Computed values

Zr_Y in YCuTe2 [P3m1] was studied in r²SCAN+rVV10 with HSE06 band edges, where its emission width at 300 K (hole capture at charge 0) equals 0.20 eV.
Within r²SCAN with HSE06 band edges, F_O in Mg2HfO4 [C2/m] (4i Wyckoff site with reduced coordinates (0.16, 0, 0.32)) (remark: further charges may be stable) is found to have an emission width at 300 K (hole capture at charge 0) of 0.71 eV.
F on Se's site in AgZn2GaSe4 [I-42m] was studied in r²SCAN with HSE06 band edges, where its emission width at 300 K (hole capture at charge -1) equals 0.34 eV.
V_O in lithium orthoniobate (Li3NbO4) [P2/c] (Wyckoff position 4g (0.26, 0.14, 0.02)) was studied in r²SCAN with HSE06 band edges, where its emission width at 300 K (hole capture at charge +1) equals 0.77 eV.
Within r²SCAN with HSE06 band edges, N_O in monoclinic aluminum niobate (4i Wyckoff site with reduced coordinates (0.36, 0, 0.3)) is found to have an emission width at 300 K (electron capture at charge 0) of 0.70 eV.
S_i in ordered Hg0.5Cd0.5S [Pna2_1] was studied in r²SCAN+rVV10 with HSE06 band edges, where its emission width at 300 K (electron capture at charge +1) equals 0.36 eV.
Within r²SCAN with HSE06 band edges, interstitial Li in Li4UO5 [I4/m] is found to have an emission width at 300 K (hole capture at charge 0) of 0.46 eV.
V_O in ordered Hf0.75Ti0.25O2 [P-1] (2i Wyckoff site with reduced coordinates (0.43, 0.66, 0.92)) was studied in r²SCAN with HSE06 band edges (remark: further charges may be stable), where its emission width at 300 K (hole capture at charge +1) equals 0.67 eV.
Within r²SCAN+rVV10 with HSE06 band edges, P on Zn's site in Sr2ZnP2 [Cmc21] (remark: further charges may be stable) is found to have an emission width at 300 K (electron capture at charge 0) of 0.35 eV.
N on O's site in BiSb3O9 [P21/m] (site 4f at 0.27 0.54 0.47) was studied in r²SCAN with HSE06 band edges, where its emission width at 300 K (electron capture at charge 0) equals 0.58 eV.
Within r²SCAN with HSE06 band edges, Si_Sb in Sr3Al3Ge2SbO14 [P321] (remark: further charges may be stable) is found to have an emission width at 300 K (electron capture at charge 0) of 0.79 eV.
Mg_Pt in Sr3MgPtO6 [R-3c] was studied in r²SCAN with HSE06 band edges (remark: further charges may be stable), where its emission width at 300 K (electron capture at charge -1) equals 0.66 eV.
Ag on Hg's site in cinnabar (HgS) [P3221] was studied in hybrid DFT (HSE06), where its emission width at 300 K (electron capture at charge 0) equals 0.34 eV.
Within r²SCAN with HSE06 band edges, Ta_Zr in zirconium tetrafluoride (ZrF4) [P2_1/c] (remark: further charges may be stable) is found to have an emission width at 300 K (hole capture at charge 0) of 0.81 eV.
Within r²SCAN with HSE06 band edges, a Pr-for-Al substitution in aluminum nitride (AlN) [F$\bar{4}$3m] is found to have an emission width at 300 K (electron capture at charge +1) of 0.56 eV.
V_O in β-barium orthotitanate (on the 4e position, fractional coordinates 0.33, 0.24, 0.81) was studied in hybrid DFT (HSE06), where its emission width at 300 K (hole capture at charge +1) equals 0.78 eV.
Within r²SCAN with HSE06 band edges, La_Sr in SrTaF7 [P2_1/m] (remark: further charges may be stable; Its formation energy is below zero at every Fermi level, so either the crystal takes up this defect in bulk, or a competing phase that would limit it isn't listed) is found to have an emission width at 300 K (hole capture at charge 0) of 0.75 eV.
Co on W's site in Rb2WO4 [C2/m] was studied in r²SCAN with HSE06 band edges, where its emission width at 300 K (hole capture at charge -2) equals 0.66 eV.
Within hybrid DFT (HSE06), Sr on Si's site in α-Si3N4 [P31c] (site 6c at 0.08 0.51 0) is found to have an emission width at 300 K (electron capture at charge -1) of 0.72 eV.
P_In in ordered In0.875Al0.125P [F-43m] (site 4a: 0 0 0) was studied in r²SCAN+rVV10 with HSE06 band edges (remark: further charges may be stable), where its emission width at 300 K (hole capture at charge +1) equals 0.28 eV.
Within r²SCAN with HSE06 band edges, B_i in Al3BC3 [P6_3cm] (remark: further charges may be stable) is found to have an emission width at 300 K (hole capture at charge +1) of 0.59 eV.
Within r²SCAN+rVV10 with HSE06 band edges, Pr_As in orpiment (arsenic trisulfide) [P2_1/c] (on the 4e position, fractional coordinates 0.1, 0.31, 0.23) (remark: further charges may be stable) is found to have an emission width at 300 K (hole capture at charge -1) of 0.41 eV.
B_N in cubic boron nitride was studied in hybrid DFT (HSE06), where its emission width at 300 K (electron capture at charge 0) equals 0.85 eV.
Zr_Tm in TmAgSe2 [P2_12_12_1] was studied in r²SCAN with HSE06 band edges, where its emission width at 300 K (hole capture at charge 0) equals 0.27 eV.
N on Se's site in Mg6SeS5 [C2/m] was studied in r²SCAN with HSE06 band edges (remark: further charges may be stable), where its emission width at 300 K (electron capture at charge 0) equals 0.61 eV.
Within r²SCAN+rVV10 with HSE06 band edges, Sb on Sn's site in Mg4SnSe6 [Cc] (remark: further charges may be stable) is found to have an emission width at 300 K (hole capture at charge -1) of 0.43 eV.
Within r²SCAN with HSE06 band edges, H_i in IrSb2 [P2_1/c] (remark: further charges may be stable) is found to have an emission width at 300 K (hole capture at charge -1) of 0.21 eV.
Se_O in rutile tin dioxide was studied in r²SCAN with HSE06 band edges, where its emission width at 300 K (hole capture at charge 0) equals 0.48 eV.
Within r²SCAN with HSE06 band edges, F_Se in CdAl4As4Se [R3m] (remark: further charges may be stable) is found to have an emission width at 300 K (hole capture at charge 0) of 0.45 eV.
Fe_Si in ordered SiSe1.5S0.5 [Cm] was studied in r²SCAN+rVV10 with HSE06 band edges (remark: further charges may be stable), where its emission width at 300 K (electron capture at charge 0) equals 0.37 eV.
Within r²SCAN with HSE06 band edges, Mg on Y's site in scheelite-type YVO4 [I41/a] (remark: further charges may be stable) is found to have an emission width at 300 K (electron capture at charge 0) of 0.66 eV.
Within hybrid DFT (HSE06), N on O's site in orthorhombic CaZrO3 [Pnma] (site 8d at 0.2 0.56 0.7) is found to have an emission width at 300 K (electron capture at charge 0) of 0.70 eV.